DFT results

At the PBEsol level, In2GeSiO7 (Cm, No. 8) shows a volume of the conventional unit cell (Z = 2) of 272.7 Å³ and a volume per atom of 12.39 Å³.
According to PBEsol, Sn3Ge5 (P-43m) has a unit-cell volume of 219.0 Å³ and a number of atoms in the cell of 8.
According to PET-OMAD-S (machine-learned potential), zinc-blende magnesium sulfide has a conventional cell volume (8 atoms) of 180.4 Å³.
At the r2SCAN+D4 level, (H3O)HS2O3Cl4 (P21) shows a unit cell volume (28 atoms) of 519.7 Å³.
According to PW91, zinc-blende cadmium sulphide (F-43m, No. 216) has a unit cell volume of 208.5 Å³ and a number of atoms in the cell of 8.
According to PBEsol, α-zinc phosphide has a volume of the unit cell (40 atoms) of 716.7 Å³ and a volume per atom of 17.92 Å³.
According to HSE06, BeAg2SnTe3Se (P1, No. 1) has a volume of the unit cell of 230.6 Å³ and a number of formula units Z of 1.
At the BEEF-vdW level, Ni2Cu3Al2 (C2/m, No. 12) shows a unit cell volume of 172.5 Å³ and a number of atoms in the cell of 14.
According to LDA, CdNbPt2 (P4/mmm, No. 123) has a unit cell volume of 63.64 Å³ and a number of formula units Z of 1.
At the CHGNet 0.3.0 (machine-learned potential) level, TeSe3O12 (P2, No. 3) shows a unit-cell volume of 190.6 Å³ and a number of formula units Z of 1.
At the N12 level, AgLaTiO4 (P4/nmm, No. 129) shows a conventional cell volume of 191.0 Å³, a number of atoms in the cell of 14 and a volume per atom of 13.64 Å³.
According to r2SCAN, Al11S16 (P-4m2, No. 115) has a conventional cell volume of 494.9 Å³, a number of atoms in the cell of 27 and a volume per atom of 18.33 Å³.
According to optPBE-vdW, Hf4Pd2AgAu5 (I4mm, No. 107) has a volume of the unit cell of 441.8 Å³ and a number of atoms in the cell of 24.
According to PBE, Nd2MgO2Se2 (P4_2/nmc, No. 137) has a cell volume of 299.6 Å³ and a number of atoms in the cell of 14.
According to PBEsol, Sn2GeTe2Se2 (C2/m, No. 12) has a unit-cell volume (14 atoms) of 382.1 Å³ and a volume per atom of 27.29 Å³.
According to r2SCAN, MgGa2SnN4 (I-42m, No. 121) has a volume of the unit cell of 201.4 Å³ and a number of atoms in the cell of 16.
At the r2SCAN-L level, NbPt2 (Fd-3m, No. 227) shows a cell volume V of 403.2 Å³, a number of formula units Z of 8 and a volume per atom of 16.80 Å³.
According to r2SCAN+rVV10, AsS3 (P1, No. 1) has a unit-cell volume (8 atoms) of 208.2 Å³ and a volume per atom of 26.02 Å³.
At the LDA level, Ta2WCu (Fm-3m, No. 225) shows a unit cell volume of 248.6 Å³ and a number of formula units Z of 4.
At the LDA level, SbO2IF8 (P2_1/c, No. 14) shows a unit cell volume (Z = 4) of 571.7 Å³.
At the rVV10 level, Pb3Bi2Se6 (R-3m, No. 166) shows a cell volume (hexagonal axes, Z = 3) of 995.4 Å³.
According to r2SCAN, Cd5HgS4Se2 (P-3m1, No. 164) has a cell volume (12 atoms) of 255.7 Å³ and a volume per atom of 21.31 Å³.
According to PBEsol, TlAg4Te3 (P4/mmm, No. 123) has a volume of the conventional unit cell (Z = 1) of 203.1 Å³ and a volume per atom of 25.39 Å³.
According to r2SCAN+rVV10, In2Ge2S3 (P3m1) has a unit cell volume (Z = 11) of 1818 Å³.
At the PBEsol level, Ga3InN4 (P-43m, No. 215) shows a unit cell volume of 98.58 Å³, a number of atoms in the cell of 8 and a volume per atom of 12.32 Å³.
According to r2SCAN, Sc2Co2Ge (C2/c, No. 15) has a volume of the conventional unit cell (Z = 4) of 313.2 Å³.
According to SevenNet-l3i5 (machine-learned potential), Fe7InC2 (Fm-3m, No. 225) has a volume of the unit cell (40 atoms) of 444.3 Å³.
At the AM05 level, VCu (Cmmm) shows a volume of the unit cell of 98.24 Å³ and a number of formula units Z of 4.
According to r2SCAN+rVV10, Rb2KO(NO2) (I4cm, No. 108) has a unit-cell volume of 576.2 Å³ and a number of formula units Z of 4.
At the r2SCAN level, Ba8ScHf3Ta4O24 (P3m1, No. 156) shows a cell volume (Z = 1) of 581.2 Å³.
According to PBE, GdPdPb (P-62m) has a volume of the conventional unit cell of 213.0 Å³ and a number of formula units Z of 3.
At the LDA level, AlB2-type ZrB2 (P6/mmm) shows a volume of the unit cell (3 atoms) of 29.69 Å³.